First-principles data

With r²SCAN, we obtain for tetragonal NaMgAs [P4/nmm] (absolute temperature 300 K) an intragrain lattice thermal conductivity along a for a grain size of 100 nm of 2.3 W/m-K, a single-grain lattice thermal conductivity κ<sub>l</sub> (b axis, 100 nm grain) of 2.3 W/m-K and a lattice thermal conductivity along the c axis within a single 100 nm grain of 1.0 W/m-K.